{"formula": "B-holmium oxide", "xc": "r2SCAN+rVV10", "maximum acousto-optic figure of merit M2 for longitudinal waves [10⁻¹⁵ s³/kg]": 0.84, "maximum n⁷p²/(ρv) for Brillouin scattering [10⁻⁹ m² s/kg]": 53.9, "pressure dependence of the mean index of refraction d⟨n⟩/dP [10⁻³ per GPa]": 1.11, "highest photoelastic stress coefficient [per TPa]": 4.56}
{"formula": "Y6WO12", "sg": "R-3", "xc": "r2SCAN+rVV10", "maximum acousto-optic figure of merit M2 for longitudinal waves [10⁻¹⁵ s³/kg]": 0.61, "maximum n⁷p²/(ρv) for Brillouin scattering [10⁻⁹ m² s/kg]": 54.5, "pressure dependence of the mean index of refraction d⟨n⟩/dP [10⁻³ per GPa]": 1.33, "highest photoelastic stress coefficient [per TPa]": 5.40}